DFT results

[HISS] Ga4PN2Sb (space group Pm): volume of the conventional unit cell = 130.4 Å³, number of atoms in the cell = 8
[r2SCAN-L] Cu3O (space group P-31m): cell volume (Z = 2) = 87.42 Å³
[GGA-PBE] cubic TaN: cell volume (8 atoms) = 86.16 Å³
[GGA-PBEsol] L10 IrNb: volume of the conventional unit cell = 31.10 Å³, number of formula units Z = 1